Simulation summary

* monoclinic AgBr6Ta (C2/m, monoclinic): r²SCAN+rVV10 CB effective mass mn* within the layers 0.86 m0, conduction-band density-of-states effective mass 1.4 m0, NC (300 K) 4.2e+19 per cm³, gap to the next-higher conduction band 0.30 eV, effective hole mass 1.1 m0, in-plane hole mass 0.96 m0
* orthorhombic F3GaH3N (Aem2, orthorhombic): r²SCAN+rVV10 CB effective mass mn* within the layers 0.53 m0, conduction-band density-of-states effective mass 0.53 m0, NC (300 K) 9.6e+18 per cm³, gap to the next-higher conduction band 3.63 eV, effective hole mass 7.5 m0, in-plane hole mass 6.8 m0
* monoclinic C14H14Br2N4Pb (P2/c, monoclinic): r²SCAN+rVV10 CB effective mass mn* within the layers 16 m0, conduction-band density-of-states effective mass 10 m0, NC (300 K) 8.5e+20 per cm³, gap to the next-higher conduction band 0.00 eV, effective hole mass 3.1 m0, in-plane hole mass 2.4 m0
* orthorhombic ordered ScSI0.5Cl0.5 (Pmm2, orthorhombic): r²SCAN+rVV10 CB effective mass mn* within the layers 1.7 m0, conduction-band density-of-states effective mass 2.9 m0, NC (300 K) 1.2e+20 per cm³, gap to the next-higher conduction band 0.03 eV, effective hole mass 0.56 m0, in-plane hole mass 0.38 m0
* monoclinic C5H9NO2PbS (P2_1, monoclinic): r²SCAN+rVV10 CB effective mass mn* within the layers 1.2 m0, conduction-band density-of-states effective mass 1.9 m0, NC (300 K) 6.4e+19 per cm³, gap to the next-higher conduction band 0.35 eV, effective hole mass 1.6 m0, in-plane hole mass 1.1 m0
* C4H14Br4N2Pd (P21/c): r²SCAN+rVV10 CB effective mass mn* within the layers 0.92 m0, conduction-band density-of-states effective mass 5.3 m0, NC (300 K) 3e+20 per cm³, gap to the next-higher conduction band 0.00 eV, effective hole mass 0.99 m0, in-plane hole mass 0.67 m0
* orthorhombic (NH4)2Mg3(SO4)3(OH)2·2H2O (Cmc2_1, orthorhombic): r²SCAN+rVV10 CB effective mass mn* within the layers 0.51 m0, conduction-band density-of-states effective mass 0.51 m0, NC (300 K) 9.1e+18 per cm³, gap to the next-higher conduction band 1.53 eV, effective hole mass 10 m0, in-plane hole mass 12 m0
* triclinic Cl2PtTe (P-1, triclinic): r²SCAN+rVV10 CB effective mass mn* within the layers 0.52 m0, conduction-band density-of-states effective mass 0.83 m0, NC (300 K) 1.9e+19 per cm³, gap to the next-higher conduction band 0.21 eV, effective hole mass 1.6 m0, in-plane hole mass 1.8 m0
* triclinic CrF12Sb2 (P-1, triclinic): r²SCAN+U+rVV10 CB effective mass mn* within the layers 0.82 m0, conduction-band density-of-states effective mass 0.51 m0, NC (300 K) 9e+18 per cm³, E(next same-spin CB) − E(lowest CB) 0.66 eV, opposite-spin CB edge relative to the overall CB minimum 0.14 eV, effective hole mass 25 m0
* orthorhombic ordered BiOI0.75Cl0.25 (Amm2, orthorhombic): r²SCAN+rVV10 CB effective mass mn* within the layers 0.25 m0, conduction-band density-of-states effective mass 0.58 m0, NC (300 K) 1.1e+19 per cm³, gap to the next-higher conduction band 0.64 eV, effective hole mass 0.83 m0, in-plane hole mass 0.56 m0
* monoclinic palladium(II) sulfite (P2_1/m, monoclinic): r²SCAN+rVV10 CB effective mass mn* within the layers 2.5 m0, conduction-band density-of-states effective mass 5.4 m0, NC (300 K) 3.1e+20 per cm³, gap to the next-higher conduction band 0.00 eV, effective hole mass 3.5 m0, in-plane hole mass 3.9 m0
* monoclinic antimony oxysulfide (C2/m, monoclinic): r²SCAN+rVV10 CB effective mass mn* within the layers 2.1 m0, conduction-band density-of-states effective mass 1.2 m0, NC (300 K) 3.2e+19 per cm³, gap to the next-higher conduction band 0.23 eV, effective hole mass 1.3 m0, in-plane hole mass 1.6 m0
* monoclinic B2CdF10Xe (P2_1/c, monoclinic): r²SCAN+rVV10 CB effective mass mn* within the layers 2.0 m0, conduction-band density-of-states effective mass 4.2 m0, NC (300 K) 2.1e+20 per cm³, gap to the next-higher conduction band 0.10 eV, effective hole mass 14 m0, in-plane hole mass 9.1 m0
* MgBrCl (P21/m): r²SCAN+rVV10 CB effective mass mn* within the layers 0.32 m0, conduction-band density-of-states effective mass 0.34 m0, NC (300 K) 4.9e+18 per cm³, gap to the next-higher conduction band 0.92 eV, effective hole mass 1.6 m0, in-plane hole mass 1.3 m0
* triclinic C20H24Cd2Cl4N2O4 (P-1, triclinic): r²SCAN+rVV10 CB effective mass mn* within the layers 16 m0, conduction-band density-of-states effective mass 8.5 m0, NC (300 K) 6.2e+20 per cm³, gap to the next-higher conduction band 1.16 eV, effective hole mass 6.1 m0, in-plane hole mass 17 m0
* monoclinic AlH2P3O10·2H2O (P2/c, monoclinic): r²SCAN+rVV10 CB effective mass mn* within the layers 0.53 m0, conduction-band density-of-states effective mass 0.52 m0, NC (300 K) 9.3e+18 per cm³, gap to the next-higher conduction band 1.11 eV, effective hole mass 4.2 m0, in-plane hole mass 3.0 m0
* P2Se (P21/m): r²SCAN+rVV10 CB effective mass mn* within the layers 0.21 m0, conduction-band density-of-states effective mass 0.79 m0, NC (300 K) 1.8e+19 per cm³, gap to the next-higher conduction band 0.34 eV, effective hole mass 0.39 m0, in-plane hole mass 0.54 m0
* monoclinic C6H16Ag2Br4N2 (P2_1/c, monoclinic): r²SCAN+rVV10 CB effective mass mn* within the layers 0.69 m0, conduction-band density-of-states effective mass 0.72 m0, NC (300 K) 1.5e+19 per cm³, gap to the next-higher conduction band 0.66 eV, effective hole mass 4.5 m0, in-plane hole mass 3.1 m0
* monoclinic CdCl6Pu (C2/m, monoclinic): r²SCAN+rVV10 CB effective mass mn* within the layers 7.7 m0, conduction-band density-of-states effective mass 8.3 m0, NC (300 K) 6e+20 per cm³, E(next same-spin CB) − E(lowest CB) 0.19 eV, opposite-spin CB edge relative to the overall CB minimum 1.08 eV, effective hole mass 2.8 m0
* monoclinic GeO6Pt2 (C2/m, monoclinic): r²SCAN+rVV10 CB effective mass mn* within the layers 0.80 m0, conduction-band density-of-states effective mass 1.0 m0, NC (300 K) 2.7e+19 per cm³, gap to the next-higher conduction band 1.40 eV, effective hole mass 2.4 m0, in-plane hole mass 1.7 m0
* monoclinic PS4V (C2/m, monoclinic): r²SCAN+rVV10 CB effective mass mn* within the layers 0.30 m0, conduction-band density-of-states effective mass 1.2 m0, NC (300 K) 3.1e+19 per cm³, E(next same-spin CB) − E(lowest CB) 0.47 eV, effective hole mass 0.21 m0, in-plane hole mass 0.14 m0
* Sm2(Se2O5)2(SeO3) (P21/c): r²SCAN+rVV10 CB effective mass mn* within the layers 5.8 m0, conduction-band density-of-states effective mass 5.9 m0, NC (300 K) 3.6e+20 per cm³, gap to the next-higher conduction band 0.00 eV, effective hole mass 6.5 m0, in-plane hole mass 7.0 m0
* C3H6Br2Cu2N6 (P21/m): r²SCAN+rVV10 CB effective mass mn* within the layers 0.62 m0, conduction-band density-of-states effective mass 0.60 m0, NC (300 K) 1.2e+19 per cm³, gap to the next-higher conduction band 0.19 eV, effective hole mass 11 m0, in-plane hole mass 7.6 m0
* LiHgAsCl6 (C2): r²SCAN+rVV10 CB effective mass mn* within the layers 0.50 m0, conduction-band density-of-states effective mass 1.1 m0, NC (300 K) 2.8e+19 per cm³, gap to the next-higher conduction band 1.13 eV, effective hole mass 2.5 m0, in-plane hole mass 2.2 m0